Q: What does r²SCAN give for orthorhombic Ge3RhSr3 (space group #63)?
A: The average net Bader charge per Sr atom is 1.31 e, the average net Bader charge per Rh atom is -0.91 e and the average net Bader charge per Ge atom is -1.01 e.

Task: estimate the HSE06 result for the Al_Si–O_i pair in Si.
Answer: spin magnetic moment in the +1 charge state 0 μ_B and spin magnetic moment in the -1 charge state 0 μ_B

Task: estimate the r²SCAN+rVV10 result for K2CaYbP2 (space group P-4m2).
Answer: effective mass of conduction electrons within the a–b plane 0.68 m_0 and electron effective mass along c 0.58 m_0

Q: What does r²SCAN+U give for Sr4Ti3TaO12 (space group Im-3m)?
A: The Vzz at the Sr nucleus is 1.71 ×10²¹ V/m², the Sr-site field-gradient asymmetry parameter is 0.00, the magnitude of CQ(Sr) is 12.6 MHz, the highest-frequency Sr NQR line is 2.10 MHz, the Vzz at the Ti nucleus is 1.09 ×10²¹ V/m² and the Ti-site field-gradient asymmetry parameter is 0.00.

Task: estimate the r²SCAN result for Sr2MgPuO6 (space group P21/c).
Answer: energy above the ground-state hull 11 meV per atom, cohesive energy of the solid 5.60 eV per atom, calculated density 6.65 g cm⁻³ and E_form (SOC) -3.115 eV per atom

Task: estimate the r²SCAN result for C15 Ir2Zr.
Answer: density of electronic states at εF 0.88 per eV per atom

Task: estimate the r²SCAN+U shifted to the HSE06 gap result for hexagonal O22Sn5W8 (space group #176).
Answer: refractive index extrapolated to infinite wavelength 2.63, electronic part of the relative permittivity (εel) 6.90, index of refraction at 589 nm 2.91, long-wavelength birefringence 0.019, birefringence at 589 nm 0.023 and direct absorption edge (α = 1 μm⁻¹) 2.47 eV

Task: estimate the SevenNet-0 (machine-learned potential) result for orthorhombic P3SSc4 (space group #65) (-1.6% equibiaxial strain in (100)).
Answer: strain energy Es 4.683 meV per atom and average in-plane stress (σxx + σyy)/2 (tensile > 0) -2.544 GPa

Q: What does r²SCAN with HSE06 band edges give for Er on Ag's site in delafossite AgRhO2 (space group R-3m) (remark: further charges may be stable; 4f levels left out)?
A: The (2+/1+) level relative to the valence band maximum is 1.82 eV and the (2+/1+) level's depth below the conduction band minimum is 0.29 eV.

Task: estimate the r²SCAN+U result for tetragonal BiNiO6Sr2 (space group #87) (remark: may be too low, without LO-TO splitting).
Answer: max. phonon frequency 639 cm^-1

Task: estimate the r²SCAN result for tetragonal Cu2Pt3Rh (space group #123).
Answer: average net Bader charge per Rh atom 0.24 e, average net Bader charge per Pt atom -0.34 e and average net Bader charge per Cu atom 0.40 e

Q: What does r²SCAN give for Sr2AuIn6 (space group P-3m1)?
A: The imaginary part of the interband dielectric function at 0.5 eV is 88, the imaginary part of the interband dielectric function at 0.75 eV is 66, the imaginary part of the interband dielectric function at 1 eV is 53, the imaginary part of the interband dielectric function at 1.25 eV is 33, the imaginary part of the interband dielectric function at 1.5 eV is 24 and the imaginary part of the interband dielectric function at 2 eV is 15.